Simulation summary

[r2SCAN with HSE06 band edges] Ca4TiN4 [P-1]: n type limit below conduction band = -0.80 eV
[r2SCAN with HSE06 band edges] CaPdP2O7 [Imma] (remark: only lower bounds): n type limit below conduction band = 0.60 eV